{"formula": "actinium uranium plutonium oxide AcUPu₂O₈", "sg": "Pmmm", "xc": "r²SCAN", "magnetisation [T]": 0.63, "spin polarisation at Fermi level [%]": 100}